{"formula": "Sr2HfVO6", "sg": "C2/m", "xc": "r²SCAN+U", "bulk over shear modulus": 1.86, "longitudinal sound speed [km/s]": 6.71, "transverse sound speed [km/s]": 3.76, "mean sound speed [km/s]": 4.18, "Debye temperature [K]": 535, "minimum lattice thermal conductivity [W/(m K)]": 1.5}
{"formula": "Mn4Ga5Al4Si2", "sg": "P-1", "xc": "r2SCAN", "volume [Å³/atom]": 14.1}
{"formula": "alpha-MgSO4", "xc": "r2SCAN", "distance to the next valence band [eV]": 0.00}
{"formula": "chalcopyrite MgSiAs2", "case": "carbon substitutional on arsenic, defect formation energy minimized over growth conditions", "xc": "r²SCAN with HSE06 band edges", "remark": "further charges may be stable", "formation energy with Fermi level at valence band top (charge 0) [eV]": 2.90, "formation energy with Fermi level at valence band top (charge -1) [eV]": 3.09}
{"formula": "BiO2", "sg": "C2/c", "xc": "r²SCAN+SOC", "undoped conductivity over relaxation time (900 K) [×10¹⁸ per Ω m s]": 0.00073}
{"formula": "SrPdSi3", "sg": "I4mm", "xc": "r2SCAN", "resistivity rise at 300 K [% per K]": 0.38, "resistivity at 77 K [μΩ cm]": 2.8, "resistivity of 8nm wire along best of three axes at 300 K [μΩ cm]": 32, "current weighted mean free path at 300 K [nm]": 7.2, "Drude lifetime at 300 K [fs]": 8.0, "electronic thermal conductivity by Wiedemann Franz at 300 K [W/(m K)]": 33}
{"formula": "Ba2LaTaO6", "sg": "C2/m", "case": "excess electron self-trapped as a small polaron", "xc": "r2SCAN", "trapping energy [eV]": 0.09, "level below conduction band [eV]": 0.83, "distortion energy [eV]": 0.74}
{"formula": "Yb2PtGe6", "sg": "Amm2", "xc": "r2SCAN", "states at the Fermi level [per eV per atom]": 0.62}